Calculated properties

- SrCd2Sb2 [P-3m1]: r²SCAN+rVV10 hole eff. mass (ab plane) 0.24 m₀, hole mass parallel to the c-axis 0.49 m₀
- C₆H₇ClO₄S [P2₁2₁2₁]: r²SCAN+rVV10 effective mass of holes in the a direction 2.9 m₀, hole mass parallel to the c-axis 22 m₀, m_h* (∥ b) 24 m₀
- C₇H₅MnNO₅ [P2₁/c]: r²SCAN+rVV10 m_h* (∥ b) 7.9 m₀
- CdTcO4 [C2/c]: r2SCAN hole eff. mass (8° from ab-plane normal) 1.4 m₀, hole effective mass at 8 degrees from the crystallographic a direction 2.7 m₀, m_h* (∥ b) 30 m₀